DFT results

Crystal & Symmetry & Theory & Remark & Undoped Seebeck coefficient with scattering by density of states (300 K) [μV/K] & Undoped Seebeck coefficient with scattering by density of states (600 K) [μV/K] & Undoped Seebeck coefficient with scattering by density of states (900 K) [μV/K] \\
\hline
MoZn$_{7}$ & No. 225 & HSE06 + SOC & - & 8 & 15 & 19 \\
AgCuGeHgSe$_{4}$ & No. 82 & r2SCAN + SOC & The undoped crystal's own electrons and holes change the coefficient by 10 μV/K or more up to 10¹⁹ per cm³ at 300 K, up to 10²⁰ at 600 K and up to 10²⁰ at 900 K, and the second set's often at heavier doping and lower temperature too. Those values, of which some even have their sign reversed, hang on the gap, and on giving electrons and holes the same relaxation time. r2SCAN can close a real gap & -70 & -50 & -36 \\